Computed values

Q: What does r²SCAN+rVV10 give for C13H17BCl2N2 (Cc)?
A: The elastic constant C11 is 19.0 GPa, the elastic constant C12 is 8.9 GPa, the elastic constant C13 is 9.5 GPa, the elastic constant C22 is 14.8 GPa, the elastic constant C23 is 6.3 GPa and the elastic constant C33 is 14.6 GPa.

Task: estimate the PBEsol result for BaLi4Se3 (barium lithium selenide) (Cmcm).
Answer: theoretical bandgap 2.41 eV

Task: estimate the r2SCAN result for simple cubic tin.
Answer: electronic DOS at the Fermi energy 0.55 per eV per atom

Q: What does r²SCAN+rVV10 give for La5CuBi3 (P63/mcm)?
A: The N(E) within ~0.4 eV of E_F is 1.014 states/eV per atom.

Q: What does r²SCAN+rVV10 give for the (11-22) surface of Ba7Nb4MoO20 (barium niobium molybdenum oxide) (P3m1)?
A: The surface formation energy is 0.97 J m⁻².

Task: estimate the PBEsol result for the Ru-Zn-Al compound Ru2ZnAl3 (Cmmm).
Answer: lowest zone-center optical phonon frequency (negative if imaginary) 87.09 1/cm

Q: What does r²SCAN+rVV10 give for C14H10S5 (P-1)?
A: The hull distance is 188 meV/atom, the E_coh is 4.98 eV per atom and the calculated density is 1.66 g/cc.

Q: What does r2SCAN give for rubidium calcium bromide (Pnma)?
A: The calculated density is 3.57 g/cc, the energy relative to competing phases is -18 meV/atom and the E_coh is 3.58 eV per atom.

Q: What does r2SCAN give for the AuAl2/GaP (100) interface?
A: The energy per unit interface area is 1.02 J m⁻².

Task: estimate the HSE06 result for Cs3RbCr2Br9 (cesium rubidium chromium bromide) (P-3m1).
Answer: theoretical lowest direct bandgap 0.45 eV

Q: What does r²SCAN + SOC give for C6H16Cl4N2Pb (P2_1/c)?
A: The valence-band spin splitting is 0.00 meV, the valence-band spin-splitting constant is 0.00 eV Å, the spin splitting of the conduction band is 0.00 meV and the spin-splitting parameter α of the conduction band is 0.00 eV Å.

Task: estimate the r2SCAN result for Ag5(PO4)Se (P4/nmm).
Answer: shear modulus 21.8 GPa, E 59.3 GPa, Poisson ratio (ν) 0.36, calculated density 6.88 g/cc, bulk modulus B 69.6 GPa and A^U 0.28

Q: What does r²SCAN+rVV10 give for C8H8K2O8Zn (C2/c)?
A: The highest lattice vibrational frequency is 3089 1/cm, the phonon band centre is 919 1/cm, the Debye temperature from the mean phonon frequency is 1763 K, the width of the widest forbidden frequency range between phonon bands is 1345 1/cm, the zero-point vibrational energy is 170.9 meV/atom and the heat capacity per unit mass at constant volume and 298 K is 0.853 J g⁻¹ K⁻¹.

Task: estimate the r²SCAN and r²SCAN+rVV10 result for BSeF (R3m) (remark: signs depend on the cell's orientation).
Answer: linear electro-optic coefficient r51 1.54 pm/V, linear electro-optic coefficient r33 0.97 pm/V, linear electro-optic coefficient r22 0.72 pm/V and linear electro-optic coefficient r13 0.43 pm/V

Task: estimate the r2SCAN result for Ca2Ni7GaP3 (calcium nickel gallium phosphide) (I-4m2).
Answer: Ca 3d projected DOS at the Fermi level (states/eV per Ca atom) 0.15, Ni 3d projected DOS at the Fermi level (states/eV per Ni atom) 0.60, Ga 4s projected DOS at the Fermi level (states/eV per Ga atom) 0.027, Ga 4p projected DOS at the Fermi level (states/eV per Ga atom) 0.24 and P 3p projected DOS at the Fermi level (states/eV per P atom) 0.31

Task: estimate the PBEsol result for 2H-copper gallium oxide (P6_3/mmc).
Answer: static k value 10.4

Q: What does r²SCAN+U shifted to the HSE06 gap give for CsBaVF6 (cesium barium vanadium fluoride) (Imma)?
A: The n_∞ is 1.49, the high-frequency dielectric constant is 2.22, the refractive index at 589 nm is 1.50, the Δn(λ → ∞) is 0.037, the 589 nm birefringence is 0.039 and the Abbe number (ν_d) is 78.

Q: What does r²SCAN + SOC give for n-type carriers in ordered Ba1.5Sr0.5Ge (Ibam) (remark: The undoped crystal's own electrons and holes change the coefficient by 10 μV/K or more up to 10¹⁸ per cm³ at 300 K, up to 10¹⁹ at 600 K and up to 10²⁰ at 900 K, and the second set's often at heavier doping and lower temperature too. Those values hang on the gap, and on giving electrons and holes the same relaxation time. r2SCAN usually makes a gap too narrow. HSE06 gives these bands a gap of 0.24 eV)?
A: The maximum S²σ/τ at room temperature is 2.9 ×10¹⁰ W/(m K² s), the maximum S²σ/τ at 600 K is 12 ×10¹⁰ W/(m K² s) and the maximum S²σ/τ at 900 K is 22 ×10¹⁰ W/(m K² s).

Q: What does r2SCAN give for the (110) surface of Ta2Pt3S8 (tantalum platinum sulfide) (Pbam) (Pt termination above S, S and Ta)?
A: The outward shift δz of outer Pt atoms with respect to mid-slab is -0.10 Å.

Task: estimate the r²SCAN shifted to the HSE06 gap result for Ti2(PO4)2(SeO4) (Cc).
Answer: 589 nm refractive index along an indicatrix axis inclined at 50° to a 1.86, refractive index along the b axis at 589 nm 1.90 and n (λ = 589 nm, E at 16° to c) 1.91

Task: estimate the r2SCAN result for K2Rh2GeO6 (C2/m).
Answer: electric field gradient V_zz at Ge 5.28 ×10²¹ V/m², Ge-site field-gradient asymmetry parameter 0.06, Ge quadrupolar coupling constant C_Q (absolute value) 25.0 MHz and position of the highest-frequency peak in the germanium NQR spectrum 4.17 MHz

Task: estimate the r²SCAN+rVV10 result for Ni2BiS (nickel bismuth sulfide) (Pmma).
Answer: cell volume per atom 17.6 Å³/atom

Q: What does MACE-MPA-0 (machine-learned potential) give for the Co-Cu-Al compound CoCu2Al4 (C2/m)?
A: The cell volume per atom is 13.5 Å³/atom.

Q: What does PBEsol give for a (010) film of CaMg2Cu2 (about 9 Å thick (on the ordered crystal's own axes), with Hg for the outermost Mg)?
A: The N(E) within ~0.2 eV of E_F is 0.548 states/eV per atom.

Task: estimate the r2SCAN result for the (110) surface of Nb-W-Mo compound NbW5Mo4 (P4/mmm) (8.9 Å thin film).
Answer: ⟨d_NN⟩ 2.665 Å, distance between the top and bottom atomic planes of the slab 6.917 Å and minimum nearest-neighbour distance 2.632 Å

Task: estimate the r2SCAN result for titanium aluminide (Pnma).
Answer: K_0 115 GPa
When TiAl (γ, P4/mmm) is measured, the bulk modulus is 111 GPa.

Task: estimate the r²SCAN+rVV10 result for the Ba-Co-Sn compound BaCoSn (P4/nmm).
Answer: max. atomic-sphere spin moment m_s 1.82 μ_B

Task: estimate the r2SCAN result for the Ag-Au-In compound Ag4Au2In3 (P-1).
Answer: DOS at the Fermi level (SOC included) 0.27 per eV per atom

Q: What does r2SCAN give for the Cu-Al compound CuAl (Cm)?
A: The Cu 3d projected DOS at the Fermi level (states/eV per Cu atom) is 0.062 and the Al 3p projected DOS at the Fermi level (states/eV per Al atom) is 0.13.

Q: What does RPA@r²SCAN give for the Zn-Pd-In compound ZnPd2In (Fm-3m) (remark: doubtful: it includes the strain energy of another functional's geometry)?
A: The formation energy is -0.61 eV per atom.

Task: estimate the r2SCAN result for HoMoB4 (holmium molybdenum boride) (Pbam) (at a temperature of 600 K).
Answer: ω at 50% κ_ph accumulation 77 1/cm and ω at 90% κ_ph accumulation 205 1/cm

Q: What does r²SCAN+U+rVV10 give for K2LiMnCl6 (potassium lithium manganese chloride) (P-3m1)?
A: The optical reflectivity R at 450 nm is 7 %, the optical reflectivity R at 550 nm is 5 %, the optical reflectivity R at 633 nm is 3 % and the optical reflectivity R at 650 nm is 3 %.